First-principles data

DFT-r2SCAN predicts that In2Ga4AsP3Sb2 [C2] has a mean distance from Sb to its 4 nearest neighbours of 2.679 Å.